Calculated properties

Within r2SCAN, MgSnP2 (P41212) is found to have a shear modulus of 20 GPa and a Young's modulus of 54 GPa. YScNi10 (Pmmm) was studied in r2SCAN, where its shear modulus equals 81.7 GPa, its Young's modulus equals 211 GPa, its Poisson ratio equals 0.29, its density equals 7.75 g/cm³, its hydrostatic bulk modulus equals 170 GPa and its universal anisotropy index equals 0.12.